Calculations on Cu3Ir (Pm-3m) with DFT-PBEsol yield a polycrystalline P-wave velocity of 4.822 km s⁻¹, a transverse sound velocity v<sub>t</sub> of the polycrystalline aggregate of 2.246 km s⁻¹ and an elastic-constant Debye temperature T<sub>D</sub> of 327.9 K. With PET-OMAD-S (machine-learned potential), we obtain for L21 YAu<sub>2</sub>In a polycrystalline P-wave velocity of 3.317 km s⁻¹, a transverse sound velocity v<sub>t</sub> of the polycrystalline aggregate of 1.448 km s⁻¹ and an elastic-constant Debye temperature T<sub>D</sub> of 178.3 K.